Formula  Space group  Method  Compressional wave speed in the polycrystal [km s⁻¹]  Polycrystalline transverse sound velocity [km s⁻¹]  Elastic Debye temperature [K]
AlSiCN  P3m1, trigonal  r2SCAN, from the elastic constants  11.47  6.97  1047
α-AlF₃  -  r2SCAN, from the elastic constants  6.56  4.63  670